Simulation summary

## CuHgMn2O6 [C2/m]
derived from displacements and Berry phases for the dielectric response (r²SCAN+U) results
ω_min of the polar optical modes: 96 cm^-1

## monoclinic In3AsTe3 [Cm]
DFT-HSE06 results
calculated electronic band gap: 0.45 eV